Simulation summary

cubic Cd$_3$BeSe$_4$ (P$\bar{4}$3m, #215) was studied in r2SCAN+rVV10 and r2SCAN, where its frequency of the strongest Raman-active phonon equals 69 cm⁻¹, its area fraction of the most intense Raman line in per cent equals 67, its scattering efficiency of the strongest Raman line equals 1800 ×10⁻⁹ per cm per sr, its Raman efficiency summed over all modes equals 2700 ×10⁻⁹ per cm per sr and its average electronic dielectric constant equals 6.31.

MgGaAlTe2Se2 (P1) was studied in r2SCAN+rVV10 and r2SCAN, where its frequency of the strongest Raman-active phonon equals 116 cm⁻¹, its area fraction of the most intense Raman line in per cent equals 36, its scattering efficiency of the strongest Raman line equals 2300 ×10⁻⁹ per cm per sr, its Raman efficiency summed over all modes equals 6600 ×10⁻⁹ per cm per sr and its average electronic dielectric constant equals 6.33.

Within r2SCAN, tetragonal ordered In$_{0.5}$Al$_{0.5}$P (I$\bar{4}$2d, #122) is found to have a frequency of the strongest Raman-active phonon of 312 cm⁻¹, an area fraction of the most intense Raman line in per cent of 49, a scattering efficiency of the strongest Raman line of 970 ×10⁻⁹ per cm per sr, a Raman efficiency summed over all modes of 2000 ×10⁻⁹ per cm per sr and an average electronic dielectric constant of 8.36.

triclinic La$_2$SiO$_4$(CO$_3$) (P$\bar{1}$, #2) was studied in r2SCAN, where its frequency of the strongest Raman-active phonon equals 302 cm⁻¹, its area fraction of the most intense Raman line in per cent equals 10, its scattering efficiency of the strongest Raman line equals 31 ×10⁻⁹ per cm per sr, its Raman efficiency summed over all modes equals 320 ×10⁻⁹ per cm per sr and its average electronic dielectric constant equals 3.46.